Simulation summary

## V3BaO8 [P2_1/m], at a temperature of 300 K
r²SCAN+U results
isochoric heat capacity: 2.28 MJ/(m³ K)